DFT results

At the r²SCAN+rVV10 level, BiCuS (Pnma) shows a unit cell volume of 280.8 Å³, a number of formula units Z of 4 and a volume per atom of 23.40 Å³. At the PET-OMAD-S (machine-learned potential) level, AuCuIn₂Se₄ (I4̄) shows a unit cell volume of 409.3 Å³, a number of atoms in the cell of 16 and a volume per atom of 25.58 Å³. At the r²SCAN+rVV10 level, Cs₂NaAmBr₆ (Fm3̄m) shows a unit cell volume (Z = 4) of 1455 Å³ and a volume per atom of 36.37 Å³. At the DFT (r2SCAN) level, Cs₂Ba₂CeO₅ (C2) shows a unit cell volume of 447.4 Å³ and a number of formula units Z of 2. At the DFT (r2SCAN) level, Zr₆Nb₃C₂N₇ (R3̄m) shows a unit cell volume (hexagonal axes, 54 atoms) of 632.9 Å³. According to DFT (PBEsol), HfZr3O8 (Pm) has a unit cell volume (12 atoms) of 250.2 Å³. At the DFT (PBEsol) level, zinc silicate-V shows a unit cell volume (56 atoms) of 556.7 Å³. At the r²SCAN+rVV10 level, Ba₄CeO₆ (R3̄c) shows a unit cell volume (hexagonal axes, 66 atoms) of 1257 Å³ and a volume per atom of 19.04 Å³. According to DFT (r2SCAN), LaYBeO4 (P21/c) has a unit cell volume (28 atoms) of 326.2 Å³. At the DFT (PBE) level, LuIr₃ (Pm3̄m) shows a unit cell volume of 64.88 Å³ and a number of formula units Z of 1. According to DFT (r2SCAN), TaFe₃ (R3̄m) has a unit cell volume (hexagonal axes) of 313.0 Å³, a number of formula units Z of 6 and a volume per atom of 13.04 Å³. According to HSEsol, Ba₂ZnSi₂O₇ (C2/c) has a unit cell volume of 696.5 Å³ and a number of atoms in the cell of 48.